Computed values

Task: estimate the ensemble Monte Carlo (on r²SCAN's valleys corrected by HSE06) result for cubic ZnIn2S4 (Fd-3m) (bands: hse06, direction: fastest, kelvin: 300, field: 100, length: 50).
Answer: MC-simulated electron mobility μ<sub>n</sub> along the applied field 560 cm²/Vs